First-principles data

crystal, symmetry, functional, result
cubic GaZnRhIr, #216, PET-OMat-S (machine-learned potential), cell volume V (Z = 4) 223.1 Å³
Ni4CuSn2Sb, I4/mmm, PET-OMat-S (machine-learned potential), cell volume V 269.4 Å³; number of atoms in the cell 16; volume per atom 16.84 Å³